Calculated properties

NiHf6Ge2 in P-62m by DFT (r2SCAN) → occupation n_5d per Hf atom 3.1, centre of gravity of the occupied Hf 5d states with respect to the Fermi energy -1.76 eV, occupation n_3d per Ni atom 8.7, centre of gravity of the occupied Ni 3d states with respect to the Fermi energy -2.72 eV, occupation n_4s per Ge atom 1.3, centre of gravity of the occupied Ge 4s states with respect to the Fermi energy -8.94 eV
TiZn15 in P-6m2 by DFT (r2SCAN) → width of the hyperbolic region 0.00 eV, mean imaginary dielectric constant ε₂ due to interband transitions at wavelengths of 800 to 2500 nm 84
La2Ca3N4 in C2/m by hybrid DFT (HSE06) → computed lowest direct bandgap 0.52 eV, computed Eg (with SOC) 0.39 eV, computed minimum direct band gap with spin-orbit coupling 0.54 eV
W3Cr2O12 in R-3 by r²SCAN+U → magnitude of the Cr spin magnetic moment with spin-orbit coupling 2.38 μB
Al2AuTi3 in P4/mmm by DFT (r2SCAN) → net magnetic moment μ 0.00 Bohr magnetons per atom
In0.72Ge0.28O1.64 glass by r²SCAN+rVV10 (remark: a learned potential made the glass) → dens. 6.273 g/cm^3, E-modulus 98.473 GPa, mean cationic coordination number ⟨CN⟩ 5.356, bond length (mean) 2.072 angstrom, formation energy per atom -1.784 eV atom⁻¹
BiScNa2Se2S2 in P2/m by vdW-DF-cx → computed minimum direct band gap 1.819 eV
Zn2Ba2GeSi in P-6m2 by DFT (r2SCAN) → cell volume per atom 27.2 Å³/atom
BeNa2SiSe4 in I-4 by DFT (r2SCAN) → shortest Be–Se distance 2.24 angstrom, shortest Si–Se distance 2.28 angstrom, shortest Na–Se distance 2.87 angstrom
Pb4PSbBr2 in P2/m by hybrid DFT (HSE06) → computed VBM–CBM gap 0.00 eV
NiTa5 in P4/mmm by EAM (force field) → lowest Γ-point phonon frequency excluding acoustic modes (imaginary reported as negative) 67.17 cm-1
Ru2MoB4 in Immm by DFT (r2SCAN) → shear modulus of elasticity 162 GPa, E-modulus 417 GPa, Poisson's ratio σ 0.29, crystallographic density Dx 8.77 g/cm^3, incompressibility K 327 GPa, universal anisotropic index 0.10